When FeGe2Mg2Ru (No. 72) is calculated with r2SCAN meta-GGA, the density of states at the Fermi level is 0.23 per eV per atom. When Ge2PtY (No. 71) is calculated with r2SCAN+SOC (remark: The undoped crystal's own electrons and holes change the coefficient by 10 μV/K or more up to 10²¹ per cm³ at 300 K, up to 10²¹ at 600 K and up to 10²¹ at 900 K, and the second set's often at heavier doping and lower temperature too. Those values hang on the overlap, and on giving electrons and holes the same relaxation time. HSE06 gives these bands no gap), the intrinsic electrical conductivity divided by the relaxation time at 300 K is 200 ×10¹⁸ per Ω m s, the intrinsic electrical conductivity divided by the relaxation time at 600 K is 200 ×10¹⁸ per Ω m s and the intrinsic electrical conductivity divided by the relaxation time at 900 K is 200 ×10¹⁸ per Ω m s. We ran r2SCAN meta-GGA on As3Ni4S4Se (No. 146) and found that its plasma energy is 1.80 eV, its Fermi-surface rms average of v_F is 2.52 ×10⁵ m/s, its ρ_0 × λ is 41.4 ×10⁻¹⁶ Ω m², its smallest intraband plasma frequency is 1.67 eV, its ω_p,max is 2.02 eV and its ρλ product along the best axis is 34.5 ×10⁻¹⁶ Ω m². We ran r2SCAN+rVV10 on Bi8K2Se13 (No. 12) and found that its density of states effective mass for electrons is 0.30 m_0, its N_c at 300 K is 4e+18 cm^-3, its CB1–CB2 separation is 0.49 eV, its effective mass of holes is 1.4 m_0, its m*_DOS,h is 2.9 m_0 and its effective valence band density of states (300 K) is 1.3e+20 cm^-3. When Li interstitial migration in zincblende InP (1+ charge state) is calculated with r2SCAN meta-GGA, the migration energy barrier for 3D percolation is 0.62 eV. We ran TPSSh on AgAuBa2Sb2 (No. 7) and found that its theoretical band gap E_g is 0.24 eV. When As2NbV (No. 62) is calculated with r2SCAN meta-GGA, the PDOS(E_F) of niobium 4d orbitals per eV per atom of Nb is 0.18, the PDOS(E_F) of vanadium 3d orbitals per eV per atom of V is 0.22, the PDOS(E_F) of arsenic 4s orbitals per eV per atom of As is 0.002 and the PDOS(E_F) of arsenic 4p orbitals per eV per atom of As is 0.032. We ran r2SCAN meta-GGA on Ba2ScPd4Sb3 (P-4m2) and found that its ε″ (interband, 3 eV) is 8.5 and its ε″ (interband, 5 eV) is 6.9. When CsF5HgPd (No. 74) is calculated with r2SCAN meta-GGA, the conduction-band effective mass is 1.60 m_0. When CoSi2Zr3 (No. 62) is calculated with r2SCAN meta-GGA, the plasma energy is 1.75 eV, the Fermi-surface rms average of v_F is 1.93 ×10⁵ m/s, the ρ_0 × λ is 33.6 ×10⁻¹⁶ Ω m², the smallest intraband plasma frequency is 1.27 eV, the ω_p,max is 2.32 eV and the ρλ product along the best axis is 20.0 ×10⁻¹⁶ Ω m². When Mg at the In position (Mg_In) in Cu4InPd (No. 216) (sublattice concentration 1/4) is calculated with r2SCAN+SOC, the substitution energy E_sub is -0.31 eV. We ran r2SCAN+rVV10 on BaCaLa2Se4 (No. 10) and found that its volume is 29.3 Å³ per atom. We ran r2SCAN meta-GGA on Zr3Mn2Si3 (Cmcm) and found that its number of 4d electrons per zirconium atom in filled states is 3.2, its barycentre of the filled part of the Zr 4d band referenced to the Fermi energy is -2.21 eV, its number of 3d electrons per manganese atom in filled states is 5.8, its barycentre of the filled part of the Mn 3d band referenced to the Fermi energy is -2.65 eV, its number of 3p electrons per silicon atom in filled states is 3.1 and its barycentre of the filled part of the Si 3p band referenced to the Fermi energy is -3.41 eV. When a Nb5Te4 (100)/Au2O3 (010) junction is calculated with r2SCAN+rVV10, the shortest film–substrate distance is 1.80 Å and the interfacial dipole energy is -2.24 eV. When Al3Mg3Sc2 (No. 6) is calculated with r2SCAN meta-GGA, the volume is 19.5 Å³ per atom. We ran r2SCAN and r2SCAN+rVV10 on As2O6S (No. 18) (remark: signs depend on the cell's orientation) and found that its electronic EO coefficient r41^el is -0.40 pm/V, its electronic EO coefficient r52^el is -0.43 pm/V and its electronic EO coefficient r63^el is -0.35 pm/V.